Simulation summary

Compound	Symmetry	Case	Method	Remark	Result
Ag4SnP10	R3m	119Sn Mössbauer spectrum	r2SCAN	-	Sn isomer shift relative to CaSnO3 or SnO2 2.23 mm/s; quadrupole splitting ΔE_Q of Sn 0.97 mm/s; principal EFG component V_zz at the Sn site -11.8 ×10²¹ V/m²; electric field gradient asymmetry η at the tin nucleus 0.00
monoclinic TaCdLaBaO6	Cm	-	r2SCAN	-	ΔH_f -3.00 eV/atom
monoclinic InLiSi2O6	C2/c	-	r2SCAN	-	ρ_calc 4.03 g/cc; energy relative to competing phases 0 meV atom⁻¹; cohesive energy (E_coh) 5.69 eV/atom
Zr2NbRh2	Immm	on the lattice of Zr2NbCo2	PBEsol	-	bulk elastic modulus 274 GPa
tetragonal Pt-Ga compound Pt8Ga	I4/mmm	-	PBEsol	-	DOS within ~0.2 eV of E_F 0.954 states/eV per atom; Hill shear modulus 70.85 GPa; isotropic Young's modulus in the Voigt–Reuss–Hill (VRH) scheme 195.5 GPa; single-crystal elastic constant C11 395.9 GPa; single-crystal elastic constant C12 184.6 GPa; single-crystal elastic constant C13 237.9 GPa
monoclinic lead bismuth ruthenium oxide (PbBi2RuO8)	P2/m	-	r2SCAN	-	DOS(E_F) (with SOC) 0.10 per eV per atom
Sn4Bi	P21/c	-	r²SCAN+rVV10	-	Sn–Sn nearest-neighbor distance 3.08 Å; shortest Sn–Bi bond length 3.20 Å
monoclinic tantalum vanadium sulfide (Ta2VS6)	C2/m	-	r²SCAN+rVV10	-	size of the spin moment per vanadium atom with spin-orbit interaction included 1.77 μB
alpha-LiNH2	I-4	-	r2SCAN	-	mean Li on-site force constant 74 N/m; mean N on-site force constant 528 N/m; mean H on-site force constant 253 N/m
o-HfO2	Pca21	substitutional Zr impurity at the Hf site neighboring interstitial O	HSE06	-	binding energy of the complex (E_F = E_v + E_g/2, positive means attraction) 0.03 eV; binding energy of the complex (neutral defects, positive means attraction) 0.03 eV
CsCl-type AlDy	-	-	r2SCAN	-	volume-normalized absorption cross section of a small nanosphere in water (400–700 nm) 12 μm²/μm³; volume-normalized absorption cross section of a small nanosphere in water (700–1350 nm) 2.5 μm²/μm³
cubic GaN(110)/spinel MgSc2S4(110) interface	-	-	r²SCAN+rVV10 with HSE06 band edges	-	hole barrier from the film into the substrate -0.12 eV; electron barrier from the substrate into the film 0.27 eV
(11-20) rhombohedral Ga4CdSb4S surface	R3m	8.6 Å film	HSE06	-	CBM depth below vacuum 3.66 eV
orthorhombic SnClF	Pnma	-	r²SCAN+rVV10 shifted to the HSE06 gap	-	long-wavelength refractive index 2.00; optical dielectric constant 3.99; index of refraction n for 589 nm light 2.06; static electronic birefringence 0.103; 589 nm birefringence 0.119; reciprocal dispersive power 21
hexagonal rubidium platinum arsenide (Rb5PtAs2)	P63/mmc	-	r²SCAN+rVV10	-	net magnetization 0.00 μB per atom
Sc5ZrSb6	C2/m	-	r²SCAN+rVV10	-	ΔH_f -1.07 eV/atom
orthorhombic gadolinium lutetium oxide (Gd5Lu3O12)	I212121	at 600 K	r2SCAN	-	κ_L 5.0 W/(m K); isotopically pure lattice thermal conductivity 5.0 W/(m K); κ_lat (grain size 100 nm) 3.3 W/(m K); thermal diffusivity of the lattice 1.9 mm²/s; constant-volume volumetric heat capacity ρc_v 2.61 MJ/(m³ K); heat-capacity-weighted anharmonic phonon linewidth as a percentage of frequency 3.4
monoclinic potassium manganese neptunium telluride (K3MnNp2Te6)	C2/m	-	r²SCAN+rVV10	-	μ_Mn 4.51 μB; μ_Np 3.67 μB
monoclinic scandium nickel platinum antimonide (Sc2NiPtSb2)	Pm	-	r2SCAN	-	m*_DOS (electrons) 1.0 mₑ; electron effective density of states (Nc) at 300 K 2.6e+19 per cm³; energy separation to the next conduction band 0.27 eV; hole mass 0.41 mₑ; hole DOS mass m_dh 0.84 mₑ; effective density of states in the valence band at 300 K 1.9e+19 per cm³
tetragonal calcium lanthanum bismuth nitride (CaLa2BiN)	P4/mmm	-	r²SCAN+rVV10	-	product of resistivity and electron mean free path along the least favourable axis 15.1 ×10⁻¹⁶ Ω m²
Al(111)–BAs(110) interface	-	-	r²SCAN+rVV10	this method failed its lab check	W_sep 1.47 J/m2; work of adhesion (lesser of the work of separation and twice the metal surface energy) 1.47 J/m2; Young contact angle θ_Y 65 °
tetragonal Y-Ni-Mg compound Y2NiMg	P4/mmm	-	LDA	-	lowest zone-centre optic mode frequency (negative when imaginary) 89.50 1/cm
hexagonal niobium selenide (NbSe2)	P63mc	-1% uniaxial strain along [11-20]	GFN1-xTB (tight binding)	doubtful: it relaxed to a cell whose proportions differ from the given one's by over 8%	DOS within ~0.4 eV of E_F 1.115 states/eV per atom; strain energy 0.171 meV atom⁻¹; uniaxial normal stress (compression negative) -0.483 GPa
monoclinic Pd-Ni-Sn compound PdNiSn	P21/m	-	PBEsol	-	DOS within ~0.4 eV of E_F 0.435 states/eV per atom